Formula  Symmetry  Method  Resistivity–mean free path product along the worst axis [×10⁻¹⁶ Ω m²]
Ir₂La₆NRh  R3, rhombohedral  r2SCAN  141
RhIn5  I4/mcm  r2SCAN  24.9